Calculated properties

tetragonal BaY2Mg3 (No. 123) by DFT-r2SCAN → resistivity times mean free path along worst axis 31.1 ×10⁻¹⁶ Ω m²
La3RhAl (C2/m) by DFT-r2SCAN → resistivity times mean free path along worst axis 30.8 ×10⁻¹⁶ Ω m²
tetragonal MgAg4Zn5 (No. 123) by DFT-r2SCAN → resistivity times mean free path along worst axis 11.4 ×10⁻¹⁶ Ω m²
ScMn6As4 (P-6m2) by DFT-r2SCAN → resistivity times mean free path along worst axis 38.7 ×10⁻¹⁶ Ω m², spin polarisation of current 8 %
tetragonal Sc2AsP (No. 123) by DFT-r2SCAN → resistivity times mean free path along worst axis 63.5 ×10⁻¹⁶ Ω m²
Mg6IrZn5 (P2/m) by DFT-r2SCAN → resistivity times mean free path along worst axis 23.2 ×10⁻¹⁶ Ω m²
LaCoRhAs2 (P4/nmm) by DFT-r2SCAN → resistivity times mean free path along worst axis 30.8 ×10⁻¹⁶ Ω m², spin polarisation of current 26 %
rhombohedral SrZrP2 (No. 160) by DFT-r2SCAN → resistivity times mean free path along worst axis 217 ×10⁻¹⁶ Ω m²
orthorhombic Ni2B (No. 62) by DFT-r2SCAN → resistivity times mean free path along worst axis 12.9 ×10⁻¹⁶ Ω m²
orthorhombic La2MgCo2 (No. 71) by DFT-r2SCAN → resistivity times mean free path along worst axis 42.8 ×10⁻¹⁶ Ω m²
tetragonal Mg3Pd2Au (No. 123) by DFT-r2SCAN → resistivity times mean free path along worst axis 10.8 ×10⁻¹⁶ Ω m²
orthorhombic Hf2Be2Tl (No. 65) by DFT-r2SCAN → resistivity times mean free path along worst axis 28.7 ×10⁻¹⁶ Ω m²
Y2TiRh4Ge3 (P-4m2) by DFT-r2SCAN → resistivity times mean free path along worst axis 40.6 ×10⁻¹⁶ Ω m²
VPt (Pmma) by DFT-r2SCAN → resistivity times mean free path along worst axis 25.9 ×10⁻¹⁶ Ω m²
tetragonal Ru5Al4Sn (No. 123) by DFT-r2SCAN → resistivity times mean free path along worst axis 10.6 ×10⁻¹⁶ Ω m²
tetragonal Zr4Rh (No. 87) by DFT-r2SCAN → resistivity times mean free path along worst axis 14.3 ×10⁻¹⁶ Ω m²